Computed values

r²SCAN, with independent particles predicts that BPaRu3 (Pm-3m) (gap: HSE06, wavelength: 365, period: 100, width: 30, height: 150) has a n (film, λ = 365 nm) of 4.10 and a k (film, λ = 365 nm) of 3.36.
PBEsol, with independent particles predicts that Cu4HgSc (F-43m) (gap: HSE06, wavelength: 365, period: 100, width: 30, height: 150) has a n (film, λ = 365 nm) of 2.13 and a k (film, λ = 365 nm) of 2.63.
r²SCAN, with independent particles predicts that Ti3BiTe (P4/nmm) (gap: HSE06, wavelength: 365, period: 100, width: 30, height: 150) has a n (film, λ = 365 nm) of 2.73 and a k (film, λ = 365 nm) of 2.57.
r²SCAN, with independent particles predicts that half-Heusler MgPdSb (F-43m) (gap: HSE06, wavelength: 365, period: 100, width: 30, height: 200) has a n (film, λ = 365 nm) of 3.52 and a k (film, λ = 365 nm) of 2.09.